DFT results

When Cu3ScSe3 (space group R-3) is calculated with r²SCAN, the magnetic moment per formula unit is 0.00 μB. We ran r²SCAN on Cs2RuP4O13 (space group P-1) and found that its magnetic moment per formula unit is 0.00 μB. When Hg4MoO5 (space group P2/c) is calculated with r2SCAN+rVV10, the magnetic moment per formula unit is 0.00 μB. When Eu2HF3 (space group P21/m) is calculated with r²SCAN (remark: the magnetic order is undecided), the magnetic moment per formula unit is 14.00 μB. When orthorhombic YMnS3 (space group Pnma, no. 62) is calculated with r²SCAN, the magnetic moment per formula unit is 4.0 μB. When L10 FePt (space group P4/mmm) is calculated with r2SCAN+rVV10, the magnetic moment per formula unit is 3.55 μB. When rhombohedral Fe2AsI (space group R3m, no. 160) is calculated with PBEsol (remark: another spin order may be lower), the magnetic moment per formula unit is 4.17 μB. We ran revPBE on orthorhombic Fe2MnNiB2 (space group Fmm2, no. 42) and found that its magnetic moment per formula unit is 6.05 μB. When hexagonal Rb2S2 (space group P-62m, no. 189) is calculated with r2SCAN+rVV10, the magnetic moment per formula unit is 0.00 μB. When monoclinic Eu2F5 (space group C2/c, no. 15) is calculated with r²SCAN, the magnetic moment per formula unit is 13.00 μB. We ran r2SCAN+U on delafossite CuAlO2 (space group R-3m) and found that its magnetic moment per formula unit is 0.00 μB. We ran r2SCAN+rVV10 on tetragonal Sr2ZnAsN (space group P4/mmm, no. 123) and found that its magnetic moment per formula unit is 0.00 μB. We ran PBE on cubic MnTe (space group Fm-3m, no. 225) (remark: not the ground state) and found that its magnetic moment per formula unit is 4.45 μB. We ran r²SCAN on tetragonal NaPt2In (space group I4/mmm, no. 139) and found that its magnetic moment per formula unit is 0.00 μB. We ran vdW-DF2 on cubic LaTi2Al20 (space group Fd-3m, no. 227) and found that its magnetic moment per formula unit is 0.00 μB. We ran r²SCAN on tetragonal AgCu2NbSe4 (space group P-42m, no. 111) and found that its magnetic moment per formula unit is 0.00 μB. When Mo2Re2S3Te5 (space group P3m1) is calculated with r²SCAN (remark: another spin order may be lower), the magnetic moment per formula unit is 0.93 μB. We ran r²SCAN on monoclinic GaNbO3 (space group P2_1/c, no. 14) and found that its magnetic moment per formula unit is 0.00 μB. We ran r2SCAN+SOC on hexagonal NiGaO3 (space group P6_3/mmc, no. 194) (remark: another spin order may be lower) and found that its magnetic moment per formula unit is 1.00 μB. We ran RPBE on orthorhombic Fe2CuAl (space group Pmmm, no. 47) (remark: another spin order may be lower) and found that its magnetic moment per formula unit is 4.53 μB. We ran r²SCAN on PbOF (space group P-4m2) and found that its magnetic moment per formula unit is 0.00 μB. We ran r²SCAN on orthorhombic Ba2La2Ni4O11 (space group Cmmm, no. 65) (remark: another spin order may be lower) and found that its magnetic moment per formula unit is 4.0 μB. We ran r²SCAN on rhombohedral KAgBr2 (space group R-3m, no. 166) and found that its magnetic moment per formula unit is 0.00 μB. When orthorhombic Zr4CrCN4 (space group Imm2, no. 44) is calculated with HSE06 (remark: another spin order may be lower), the magnetic moment per formula unit is 2.55 μB. We ran r2SCANh on TlB15As8P8 (space group C2) and found that its magnetic moment per formula unit is 0.00 μB. When tetragonal TiAu2 (space group I4/mmm, no. 139) is calculated with PBE, the magnetic moment per formula unit is 0.39 μB. When tetragonal ZrRh2Cu (space group P4/mmm, no. 123) is calculated with r²SCAN, the magnetic moment per formula unit is 0.00 μB. When thortveitite-type Sc2Si2O7 is calculated with HSE06, the magnetic moment per formula unit is 0.00 μB. When hexagonal Sc7TiB16 (space group P6/mmm, no. 191) is calculated with r²SCAN, the magnetic moment per formula unit is 0.00 μB. We ran r2SCAN+rVV10 on MoVS2Se2 (space group P3m1) (remark: another spin order may be lower) and found that its magnetic moment per formula unit is 0.95 μB. When monoclinic LiMoAs2O7 (space group C2, no. 5) is calculated with r²SCAN, the magnetic moment per formula unit is 0.00 μB. When Sn5W8O22 (space group P63/m) is calculated with r²SCAN, the magnetic moment per formula unit is 0.00 μB.